DFT results

- Ag2InAlTe4 in I-4, at 300 K: r²SCAN+rVV10 lattice thermal conductivity within one 100 nm grain (a) 0.86 W/(m K), lattice thermal conductivity within one 100 nm grain (b) 0.86 W/(m K), lattice thermal conductivity within one 100 nm grain (c) 0.74 W/(m K)
- pseudocubic cadmium indium selenide, at 300 K: r²SCAN+rVV10 lattice thermal conductivity within one 100 nm grain (a) 3.1 W/(m K), lattice thermal conductivity within one 100 nm grain (b) 3.1 W/(m K), lattice thermal conductivity within one 100 nm grain (c) 1.8 W/(m K)
- Tl4ThTe4 in C2/m, monoclinic, at 300 K: r²SCAN+rVV10 lattice thermal conductivity within one 100 nm grain (a) 0.30 W/(m K), lattice thermal conductivity within one 100 nm grain (b) 0.47 W/(m K), lattice thermal conductivity within one 100 nm grain (c) 0.31 W/(m K)
- B6C in R-3m, rhombohedral, at 600 K: DFT-r2SCAN lattice thermal conductivity within one 100 nm grain (a) 31 W/(m K), lattice thermal conductivity within one 100 nm grain (b) 31 W/(m K), lattice thermal conductivity within one 100 nm grain (c) 19 W/(m K)
- BaBiRuO6 in P312, trigonal, at 600 K: DFT-r2SCAN lattice thermal conductivity within one 100 nm grain (a) 1.9 W/(m K), lattice thermal conductivity within one 100 nm grain (b) 1.9 W/(m K), lattice thermal conductivity within one 100 nm grain (c) 1.2 W/(m K)
- CaFe3O5 in Cmcm, at 600 K: r²SCAN+U lattice thermal conductivity within one 100 nm grain (a) 3.4 W/(m K), lattice thermal conductivity within one 100 nm grain (b) 2.4 W/(m K), lattice thermal conductivity within one 100 nm grain (c) 2.4 W/(m K)
- BaS2 in C2/c, at 300 K: r²SCAN+rVV10 lattice thermal conductivity within one 100 nm grain (a) 2.0 W/(m K), lattice thermal conductivity within one 100 nm grain (b) 2.5 W/(m K), lattice thermal conductivity within one 100 nm grain (c) 2.3 W/(m K)
- Zr3O3N2 in Cmc2_1, orthorhombic, at 600 K: DFT-r2SCAN lattice thermal conductivity within one 100 nm grain (a) 4.2 W/(m K), lattice thermal conductivity within one 100 nm grain (b) 3.0 W/(m K), lattice thermal conductivity within one 100 nm grain (c) 3.8 W/(m K)
- SrZnOSe in P63mc, at 300 K: DFT-r2SCAN lattice thermal conductivity within one 100 nm grain (a) 4.3 W/(m K), lattice thermal conductivity within one 100 nm grain (b) 4.3 W/(m K), lattice thermal conductivity within one 100 nm grain (c) 2.3 W/(m K)
- strontium metagermanate (SrGeO3) in P2_12_12_1, orthorhombic, at 300 K: DFT-r2SCAN lattice thermal conductivity within one 100 nm grain (a) 1.8 W/(m K), lattice thermal conductivity within one 100 nm grain (b) 1.6 W/(m K), lattice thermal conductivity within one 100 nm grain (c) 1.1 W/(m K)
- ordered AgSn0.5Si0.5Te2 in Fmm2, orthorhombic, at 300 K: r²SCAN+rVV10 lattice thermal conductivity within one 100 nm grain (a) 0.45 W/(m K), lattice thermal conductivity within one 100 nm grain (b) 0.64 W/(m K), lattice thermal conductivity within one 100 nm grain (c) 0.28 W/(m K)
- Al5As3Se3 in Pmm2, orthorhombic, at 600 K: DFT-r2SCAN lattice thermal conductivity within one 100 nm grain (a) 7.2 W/(m K), lattice thermal conductivity within one 100 nm grain (b) 2.6 W/(m K), lattice thermal conductivity within one 100 nm grain (c) 3.7 W/(m K)
- Mn3SiS2F6 in C2, at 300 K: r²SCAN+U lattice thermal conductivity within one 100 nm grain (a) 0.97 W/(m K), lattice thermal conductivity within one 100 nm grain (b) 0.92 W/(m K), lattice thermal conductivity within one 100 nm grain (c) 1.6 W/(m K)
- dolomite-type MgSn(BO3)2, at 600 K: DFT-r2SCAN lattice thermal conductivity within one 100 nm grain (a) 6.2 W/(m K), lattice thermal conductivity within one 100 nm grain (b) 6.2 W/(m K), lattice thermal conductivity within one 100 nm grain (c) 3.9 W/(m K)
- MgCr2SnSe6 in R3, rhombohedral, at 600 K: DFT-r2SCAN lattice thermal conductivity within one 100 nm grain (a) 1.5 W/(m K), lattice thermal conductivity within one 100 nm grain (b) 1.5 W/(m K), lattice thermal conductivity within one 100 nm grain (c) 1.7 W/(m K)
- YSc3S6 in P21/m, at 300 K: DFT-r2SCAN lattice thermal conductivity within one 100 nm grain (a) 1.5 W/(m K), lattice thermal conductivity within one 100 nm grain (b) 3.7 W/(m K), lattice thermal conductivity within one 100 nm grain (c) 2.1 W/(m K)
- RhPTe in Pbca, orthorhombic, at 600 K: DFT-r2SCAN lattice thermal conductivity within one 100 nm grain (a) 6.1 W/(m K), lattice thermal conductivity within one 100 nm grain (b) 6.7 W/(m K), lattice thermal conductivity within one 100 nm grain (c) 4.9 W/(m K)
- YScO3 in R-3, at 300 K: DFT-r2SCAN lattice thermal conductivity within one 100 nm grain (a) 5.6 W/(m K), lattice thermal conductivity within one 100 nm grain (b) 5.6 W/(m K), lattice thermal conductivity within one 100 nm grain (c) 5.2 W/(m K)
- MgInF5 in C2/c, at 300 K: DFT-r2SCAN lattice thermal conductivity within one 100 nm grain (a) 3.3 W/(m K), lattice thermal conductivity within one 100 nm grain (b) 2.0 W/(m K), lattice thermal conductivity within one 100 nm grain (c) 2.3 W/(m K)
- LaAlTe3 in C2/m, monoclinic, at 600 K: r²SCAN+rVV10 lattice thermal conductivity within one 100 nm grain (a) 0.61 W/(m K), lattice thermal conductivity within one 100 nm grain (b) 0.74 W/(m K), lattice thermal conductivity within one 100 nm grain (c) 0.72 W/(m K)
- Tb4N2Se3 in C2/m, at 600 K: DFT-r2SCAN lattice thermal conductivity within one 100 nm grain (a) 1.4 W/(m K), lattice thermal conductivity within one 100 nm grain (b) 2.6 W/(m K), lattice thermal conductivity within one 100 nm grain (c) 1.5 W/(m K)
- BaTiTeO6 in P-31c, at 300 K: DFT-r2SCAN lattice thermal conductivity within one 100 nm grain (a) 4.3 W/(m K), lattice thermal conductivity within one 100 nm grain (b) 4.3 W/(m K), lattice thermal conductivity within one 100 nm grain (c) 2.2 W/(m K)
- CoPtIrO6 in P-31c, trigonal, at 300 K: r²SCAN+U lattice thermal conductivity within one 100 nm grain (a) 8.7 W/(m K), lattice thermal conductivity within one 100 nm grain (b) 8.7 W/(m K), lattice thermal conductivity within one 100 nm grain (c) 4.3 W/(m K)
- AuAlSe2 in P42/m, at 600 K: r²SCAN+rVV10 lattice thermal conductivity within one 100 nm grain (a) 0.61 W/(m K), lattice thermal conductivity within one 100 nm grain (b) 0.61 W/(m K), lattice thermal conductivity within one 100 nm grain (c) 1.7 W/(m K)
- Cu2CdSiSe2S2 in Fmm2, orthorhombic, at 600 K: DFT-r2SCAN lattice thermal conductivity within one 100 nm grain (a) 1.1 W/(m K), lattice thermal conductivity within one 100 nm grain (b) 1.1 W/(m K), lattice thermal conductivity within one 100 nm grain (c) 0.84 W/(m K)
- 3R-molybdenum(IV) telluride, at 300 K: r²SCAN+rVV10 lattice thermal conductivity within one 100 nm grain (a) 13 W/(m K), lattice thermal conductivity within one 100 nm grain (b) 13 W/(m K), lattice thermal conductivity within one 100 nm grain (c) 0.80 W/(m K)
- ordered Ba0.8Sr0.2Te in R-3m, rhombohedral, at 600 K: r²SCAN+rVV10 lattice thermal conductivity within one 100 nm grain (a) 2.3 W/(m K), lattice thermal conductivity within one 100 nm grain (b) 2.3 W/(m K), lattice thermal conductivity within one 100 nm grain (c) 2.2 W/(m K)
- CuVO3F in P-1, triclinic, at 600 K: DFT-r2SCAN lattice thermal conductivity within one 100 nm grain (a) 3.5 W/(m K), lattice thermal conductivity within one 100 nm grain (b) 2.4 W/(m K), lattice thermal conductivity within one 100 nm grain (c) 3.4 W/(m K)
- Cu2ZnSiTe2S2 in C2, monoclinic, at 300 K: DFT-r2SCAN lattice thermal conductivity within one 100 nm grain (a) 2.5 W/(m K), lattice thermal conductivity within one 100 nm grain (b) 2.6 W/(m K), lattice thermal conductivity within one 100 nm grain (c) 2.6 W/(m K)
- CoPdTeO6 in P-31c, trigonal, at 300 K: r²SCAN+U lattice thermal conductivity within one 100 nm grain (a) 9.8 W/(m K), lattice thermal conductivity within one 100 nm grain (b) 9.8 W/(m K), lattice thermal conductivity within one 100 nm grain (c) 5.1 W/(m K)
- ordered Cd0.2Zn0.8Se0.8S0.2 in Imm2, orthorhombic, at 300 K: DFT-r2SCAN lattice thermal conductivity within one 100 nm grain (a) 5.3 W/(m K), lattice thermal conductivity within one 100 nm grain (b) 3.1 W/(m K), lattice thermal conductivity within one 100 nm grain (c) 4.0 W/(m K)
- GeSeS in Pmm2, orthorhombic, at 300 K: r²SCAN+rVV10 lattice thermal conductivity within one 100 nm grain (a) 20 W/(m K), lattice thermal conductivity within one 100 nm grain (b) 14 W/(m K), lattice thermal conductivity within one 100 nm grain (c) 0.63 W/(m K)